Computed values

r2SCAN+rVV10 predicts that Ga8Sn3Te17 (space group Pm) has a shear modulus of 13 GPa and a Young's modulus of 32 GPa.
r²SCAN predicts that Hf2CuAl3 (space group P63/mmc) has a magnetisation of 0.14 T and a spin polarisation at Fermi level of -12 %.
PBEsol predicts that SbSO (space group I4/mmm) has a calculated band gap of 0.0 eV.
HSE06 gives YAc2MoO6 (space group P21/c) a calculated band gap of 3.1 eV.
r²SCAN gives WRh (space group Pmma) (+2.4% biaxial strain in the (010) plane, other dimensions held) a lowest optical phonon at the zone centre (negative if imaginary) of 50.01 cm⁻¹.
rVV10 gives MgCu2Sn2 (space group C2/m) a formation energy of 0.0 eV per atom.
r²SCAN gives the (110) face of Mg3WN4 (space group Pmn21) (Mg termination above N and Mg) an outer atoms move out from slab middle (Mg) of -0.20 Å.
PBEsol predicts that Fr2NbOF5 (space group I4mm) (-3% uniaxial strain along [100]) has a calculated band gap of 4.5 eV.